tetragonal VCrPd4 in P4/mmm
functional: r2SCAN
V–Pd nearest-neighbor distance: 2.65 Å
Cr–Pd nearest-neighbor distance: 2.68 Å

monoclinic Cs2AcBiS4 in P2/m
functional: r2SCAN+rVV10
Bi–S nearest-neighbor distance: 2.87 Å
Ac–S nearest-neighbor distance: 2.98 Å
Cs–S nearest-neighbor distance: 3.46 Å

RbIrCdIn2 in P4/mmm
functional: r2SCAN
Ir–In nearest-neighbor distance: 2.59 Å
Ir–Cd nearest-neighbor distance: 2.68 Å
Rb–Cd nearest-neighbor distance: 3.66 Å

Ti8V2Co in C2/m
functional: r2SCAN
Ti–Co nearest-neighbor distance: 2.50 Å
Ti–V nearest-neighbor distance: 2.62 Å

TlCuPaS4 in P21/m
functional: r2SCAN
Cu–S nearest-neighbor distance: 2.25 Å
Pa–S nearest-neighbor distance: 2.59 Å
Tl–S nearest-neighbor distance: 3.11 Å

rhombohedral Sc4N3 in R-3m
functional: r2SCAN
Sc–N nearest-neighbor distance: 2.16 Å

monoclinic Sr6Ag2S in P2_1/c
functional: r2SCAN
Sr–S nearest-neighbor distance: 2.95 Å
Sr–Ag nearest-neighbor distance: 3.26 Å

monoclinic RbCaZnCl5 in C2/c
functional: r2SCAN+rVV10
Zn–Cl nearest-neighbor distance: 2.26 Å
Ca–Cl nearest-neighbor distance: 2.61 Å
Rb–Cl nearest-neighbor distance: 3.14 Å

NaUO2Br2 in Amm2
functional: r2SCAN+U
U–O nearest-neighbor distance: 2.07 Å
U–Br nearest-neighbor distance: 2.84 Å
Na–Br nearest-neighbor distance: 2.93 Å

CaMg14Co in P-6m2
functional: r2SCAN
Mg–Co nearest-neighbor distance: 2.97 Å
smallest magnesium–magnesium separation d_min: 3.02 Å
Ca–Mg nearest-neighbor distance: 3.21 Å

monoclinic Tl2CrNpSe4 in P2/m
functional: r2SCAN+rVV10
Cr–Se nearest-neighbor distance: 2.65 Å
Np–Se nearest-neighbor distance: 2.83 Å
Tl–Se nearest-neighbor distance: 3.21 Å

monoclinic Cs2NaTiF6 in C2/m
functional: r2SCAN+U
Ti–F nearest-neighbor distance: 1.97 Å
Na–F nearest-neighbor distance: 2.24 Å
Cs–F nearest-neighbor distance: 3.06 Å